Computed values

[r2SCAN] Li₂SrSnSe₄ [I4̄2m, #121]: cell volume = 411.5 Å³, number of atoms in the cell = 16